Calculated properties

Cu$_{6}$MoO$_{8}$ [Pm-3], -1.2% axial strain in the [110] direction by DFT (r2SCAN) -> density of states within about 0.4 eV of the Fermi level 0.733 states/eV per atom, energy relative to the unstrained cell 0.114 meV/atom, uniaxial stress, positive in tension -0.344 GPa
calcium nitride hydride [P-3m1] by vdW-DF2 -> theoretical band gap 1.82 eV
C$_{6}$H$_{8}$Br$_{2}$Cl$_{4}$N$_{4}$Pd [C2/c] by r2SCAN with spin–orbit coupling -> valence spin splitting 0.00 meV, valence spin splitting coefficient α 0.00 eV Å, conduction spin splitting 0.00 meV, conduction spin splitting coefficient α 0.00 eV Å
La$_{5}$O$_{2}$NS$_{4}$(001) slab [C2/m], half a plane of S termination above S and La and, on the other side, half a plane of S termination above LaS by DFT (r2SCAN) -> mean surface energy 0.67 J/m², mean tensile surface stress averaged over directions 0.4 N/m
Cs$_{2}$Li$_{4}$Br$_{5}$Cl [I-42m], +1.2% shear deformation between [100] and [001] by hybrid DFT (HSE06) -> theoretical band gap 5.89 eV
HfZr$_{2}$O$_{6}$ [Pca2$_{1}$] by DFT (r2SCAN) -> magnetic moment 0.00 μB/atom
Ni5GeP [P4/mmm] by DFT (r2SCAN) -> field gradient Vzz (Ge) -0.61 ×10²¹ V/m², field gradient's asymmetry (Ge) 0.00, quadrupole coupling size (Ge) 2.88 MHz, highest NQR line (Ge) 0.479 MHz, field gradient Vzz (P) 1.84 ×10²¹ V/m², field gradient's asymmetry (P) 0.00
Ce2CuSbS5 [Ima2] by DFT (r2SCAN) -> nearest neighbours (Cu–S) 2.22 Å, nearest neighbours (Sb–S) 2.48 Å, nearest neighbours (Ce–S) 2.86 Å
Na$_{3}$Tl(TeO$_{3}$)$_{2}$ [P-3] by DFT (r2SCAN) -> electron mass (in the ab plane) 0.75 m_e, electron mass (along c) 7.9 m_e
Na$_{3}$Ho$_{3}$HfS$_{8}$ [R-3m] by DFT (r2SCAN) -> field gradient Vzz (Na) -0.23 ×10²¹ V/m², field gradient's asymmetry (Na) 0.11, quadrupole coupling size (Na) 0.591 MHz, highest NQR line (Na) 0.296 MHz, field gradient Vzz (Hf) 1.64 ×10²¹ V/m², field gradient's asymmetry (Hf) 0.00
WCo$_{5}$Ga$_{4}$ [P4/mmm] by r2SCAN with spin–orbit coupling -> magnetic anisotropy constant 0.39 MJ/m³, magnetic anisotropy energy 0.065 meV per magnetic atom
Bi2O2(C4O4) [C2/m] by rev-vdW-DF2 -> volume 14.1 Å³/atom
MgPdSn$_{2}$ [P2$_{1}$/m] by DFT (r2SCAN) -> states at the Fermi level per eV per atom of its element (Pd 4d) 0.18, states at the Fermi level per eV per atom of its element (Sn 5s) 0.12, states at the Fermi level per eV per atom of its element (Sn 5p) 0.29
Ca$_{3}$CdF$_{8}$ [Pm-3m] by r2SCAN with spin–orbit coupling -> valence spin splitting 0.00 meV, valence spin splitting coefficient α 0.00 eV Å, conduction spin splitting 0.00 meV, conduction spin splitting coefficient α 0.00 eV Å
Ba$_{2}$CuO$_{2}$F$_{2}$ [I4/mmm] by r2SCAN+U -> mean Bader basin volume (Ba) 22.9 Å³, mean Bader basin volume (Cu) 14.5 Å³, mean Bader basin volume (O) 13.6 Å³, mean Bader basin volume (F) 15.3 Å³
MgSc5CuNi5 [Cm] by hybrid DFT (HSE06) -> density of states within about 0.4 eV of the Fermi level 0.499 states/eV per atom, energy of mixing from MgSc5Cu6 and MgSc5Ni6 in the Immm structure 2.186 meV/atom